Computed values

CsNaHgF6 in P312 was studied in HSE, where its N(E) within ~0.2 eV of EF equals 1.177 states/eV per atom.
Within optB88-vdW, TaRh5 in Cmmm is found to have a N(E) within ~0.2 eV of EF of 0.816 states/eV per atom.
Within DFT-LDA, HfPt3Si4 in Pm, No. 6 (at the lattice parameters of HfNi3Si4) is found to have a N(E) within ~0.2 eV of EF of 0.270 states/eV per atom.
CuIn5 in P4/mmm, No. 123 (under biaxial strain of -3% in the (100) plane) was studied in r²SCAN, where its N(E) within ~0.2 eV of EF equals 0.420 states/eV per atom, its elastic strain energy equals 6.563 meV atom⁻¹ and its average of the two in-plane principal stresses (tension taken as positive) equals -1.742 GPa.
Li5AgSe4 in C2/m was studied in GGA-PBEsol, where its N(E) within ~0.2 eV of EF equals 0.160 states/eV per atom.
HfCuIn in P-62m, No. 189 (under biaxial strain of +0.5% in the (0001) plane) was studied in WC, where its N(E) within ~0.2 eV of EF equals 0.351 states/eV per atom.
CaTi2Ga4 in I4/mmm, No. 139 was studied in vdW-DF3-opt2 (remark: doubtful: the average over energy may be far from the value at the Fermi level itself, and can even change the other way), where its N(E) within ~0.2 eV of EF equals 0.798 states/eV per atom.
HfZrSi2 in P4/mmm (+1% uniaxial strain along [100]) was studied in DFT-LDA, where its N(E) within ~0.2 eV of EF equals 0.255 states/eV per atom and its Fermi velocity averaged over the Fermi surface equals 3.788 10⁵ m/s.